DFT results

* (NH4)2CrCl5·H2O (space group Pnma, orthorhombic): r2SCAN+U+rVV10 electron effective mass 4.30 m_0
* yttrium diselenide (space group Immm, orthorhombic): r2SCAN+rVV10 electron effective mass 0.38 m_0
* SrBiGaO5 (space group C2/c, monoclinic): DFT (r2SCAN) electron effective mass 0.40 m_0
* C2H9N4O5P (space group P-1, triclinic): r2SCAN+rVV10 electron effective mass 5.50 m_0
* Mg2CrV3S8 (space group R-3m, rhombohedral): DFT (r2SCAN) electron effective mass 2.90 m_0
* SeO2Cl2 (space group Fdd2, orthorhombic), pressure: 2 GPa: rev-vdW-DF2 electron effective mass 0.59 m_0
* Ag3CuAl4Te8 (space group P-4, tetragonal): WC electron effective mass 0.11 m_0
* TiSn4O10 (space group P-1, triclinic): DFT (r2SCAN) electron effective mass 2.10 m_0
* Na3Au(S2O3)2·2H2O (space group P21/c, monoclinic): DFT (r2SCAN) electron effective mass 7.70 m_0
* layered perovskite K2SrTa2O7: hybrid DFT (HSE06) electron effective mass 0.44 m_0
* BeCd4Se3Te2 (space group Imm2, orthorhombic): r2SCAN+D4 electron effective mass 0.12 m_0
* ordered Hg0.5Cd0.5Te (space group P3m1, trigonal): r2SCAN+rVV10 electron effective mass 0.04 m_0